Calculated properties

triclinic Pt₂In (P-1) was studied in SevenNet-0 (machine-learned potential), where its cell volume V (Z = 2) equals 103.7 Å³.

Within r²SCAN, hexagonal NbBeSi (P-62m) is found to have a cell volume V (9 atoms) of 118.7 Å³.

Cr3(P2O7)2 (P-1) was studied in r²SCAN+U, where its cell volume V (42 atoms) equals 473.3 Å³.

Within GGA-PBEsol, Y4ScAlN6 (C2/m) is found to have a cell volume V of 310.6 Å³ and a number of formula units Z of 2.